Simulation summary

tetragonal Fe2Cu4InGa [#123]; DFT-PBEsol; volume of the conventional unit cell: 102.8 Å³; number of atoms in the cell: 8
Mn3CoSn4 [P4/mmm]; DFT-PBEsol; volume of the conventional unit cell: 133.9 Å³; number of atoms in the cell: 8
tetragonal As2TaNb3Ge4Sb2 [#107]; SevenNet-l3i5 (machine-learned potential); volume of the conventional unit cell: 442.4 Å³; number of atoms in the cell: 24
tetragonal TiNbC2 [#123]; DFT-PBE; unit cell volume: 43.03 Å³; number of atoms in the cell: 4; volume per atom: 10.76 Å³
HfTi2Zn [P4/mmm]; DFT-HSE06; volume of the conventional unit cell: 69.49 Å³; number of atoms in the cell: 4; volume per atom: 17.37 Å³
Fe6RhPt5 [Immm]; DFT-r2SCAN; cell volume: 331.7 Å³; number of atoms in the cell: 24; volume per atom: 13.82 Å³
orthorhombic Hf6Mo3TlIn2 [#65]; DFT-HSE06; cell volume: 483.1 Å³; number of atoms in the cell: 24
monoclinic Sr2OsO5 [#12]; DFT-r2SCAN; cell volume V: 426.2 Å³; number of atoms in the cell: 32; volume per atom: 13.32 Å³
rhombohedral BiCu3Se4 [#160]; DFT-HSE06; cell volume V (hexagonal axes): 540.5 Å³; number of formula units Z: 3
ZrSe [P4/nmm]; DFT-HSE06; cell volume V (Z = 2): 81.45 Å³; volume per atom: 20.36 Å³
CsRbCa2As2 [P4mm]; r²SCAN+rVV10; volume of the unit cell: 213.5 Å³; number of formula units Z: 1
monoclinic Tb(OH)2Cl [#11]; DFT-r2SCAN; unit cell volume (Z = 2): 143.0 Å³
D022 VPt3 [#139]; r²SCAN+D4; unit-cell volume (Z = 2): 117.0 Å³
orthorhombic PbVO3 [#74]; r²SCAN+U; unit cell volume (20 atoms): 295.8 Å³
zinc-blende beryllium sulfide [#216]; DFT-PBEsol; conventional cell volume: 113.4 Å³; number of atoms in the cell: 8
Au2ZnSiSeTe3 [P1]; DFT-r2SCAN; unit cell volume: 473.1 Å³; number of atoms in the cell: 16